DFT results

We ran TM on TiFe2In (P4/mmm) (spins up-up-down-down) (remark: doubtful: it includes the strain energy of another functional's geometry) and found that its energy relative to the FM-initialized state is 1.183 meV per Fe atom. We ran r2SCAN on Ti2NiAg (P4/mmm) and found that its cell volume per atom is 15.0 Å³/atom. When Mg2CdSe3 (Cc) is calculated with r²SCAN+rVV10 and r²SCAN, the elastic constant C44 is 13.8 GPa, the elastic constant C55 is 14.0 GPa, the elastic constant C66 is 18.9 GPa, the elastic constant C15 is 7.0 GPa, the elastic constant C25 is -7.1 GPa and the elastic constant C35 is -0.1 GPa. When MgSeO4 (magnesium selenate) (Cmcm) is calculated with r²SCAN shifted to the HSE06 gap, the refractive index na at 589 nm is 1.72, the index of refraction for b-polarized light (589 nm) is 1.71 and the refractive index along the c axis at 589 nm is 1.75.